Computed values

At the SG4 level, CaLaPTe in R3m shows a unit cell volume (hexagonal axes) of 345.0 Å³ and a number of atoms in the cell of 12.
According to r2SCAN+D3(BJ), In2O11Si4 in P-1 has a unit cell volume of 248.7 Å³, a number of atoms in the cell of 17 and a volume per atom of 14.63 Å³.
At the r2SCAN level, GeLaSc in Pnma shows a unit cell volume of 310.3 Å³ and a number of atoms in the cell of 12.
According to PBE+D3(BJ), silicon diphosphide in Pbam has a unit cell volume (24 atoms) of 452.2 Å³.
According to PET-OMAD-S+D3(BJ) (machine-learned potential), Ga2SeS in P21/m has a unit cell volume (8 atoms) of 163.0 Å³.
According to r2SCAN+rVV10, H12K3NaO20S4 in Pc has a unit cell volume of 903.2 Å³, a number of atoms in the cell of 80 and a volume per atom of 11.29 Å³.
According to HSE06, Ag2PbSnS2Se2 in C2 has a unit cell volume of 430.9 Å³, a number of formula units Z of 2 and a volume per atom of 26.93 Å³.
At the r2SCAN+rVV10 level, BiMoSbSe5 in Pbam shows a unit cell volume of 829.8 Å³ and a number of atoms in the cell of 32.
According to OFR2, boron antimonide in R-3m has a unit cell volume (hexagonal axes, Z = 6) of 221.4 Å³.
According to rev-vdW-DF2, Al3CuY2 in Cm has a unit cell volume of 243.5 Å³ and a number of atoms in the cell of 12.
According to r2SCAN, Bi2LaO9Sc3 in Cm has a unit cell volume (30 atoms) of 412.7 Å³ and a volume per atom of 13.76 Å³.
At the r2SCAN level, Bi2RuO6 in P-1 shows a unit cell volume (36 atoms) of 471.2 Å³.
At the HSE06 level, CsLi2S4Sn2Tl in Cm (remark: doubtful: it relaxed to a cell whose proportions differ from the given one's by over 8%) shows a unit cell volume of 579.7 Å³ and a number of atoms in the cell of 20.
At the r2SCAN+rVV10 level, NaSr2Zn8Zr2 in R3m shows a unit cell volume (hexagonal axes, Z = 3) of 881.4 Å³.
At the HSE06 level, Ag16ScSe32Y15 in P1 shows a unit cell volume of 1594 Å³ and a number of atoms in the cell of 64.
According to r2SCAN, LiMn2Ni9 in P4/mmm has a unit cell volume of 131.3 Å³, a number of formula units Z of 1 and a volume per atom of 10.94 Å³.
At the r2SCAN level, Cd5SSe2Te2 in I4mm shows a unit cell volume of 500.8 Å³, a number of formula units Z of 2 and a volume per atom of 25.04 Å³.
According to LDA, CdCuPt2 in P4mm has a unit cell volume of 58.72 Å³, a number of formula units Z of 1 and a volume per atom of 14.68 Å³.
At the PET-OMat-S (machine-learned potential) level, AgPt4 in C2/m shows a unit cell volume of 159.0 Å³ and a number of formula units Z of 2.
At the PBEsol level, BaO4OsSr in I4mm shows a unit cell volume of 198.4 Å³ and a number of formula units Z of 2.
According to PET-OMAD-S (machine-learned potential), AgBaInY in Imm2 has a unit cell volume (Z = 2) of 233.5 Å³.
At the r2SCAN level, Ca2LaN2 in C2/m shows a unit cell volume (Z = 2) of 223.0 Å³.
According to PET-MAD-S 1.6 (machine-learned potential), ScSbV2O8 in P2 has a unit cell volume (12 atoms) of 228.7 Å³.
According to r2SCAN+rVV10, Cs2Pb2Se4Sr in C2/m has a unit cell volume of 644.4 Å³, a number of formula units Z of 2 and a volume per atom of 35.80 Å³.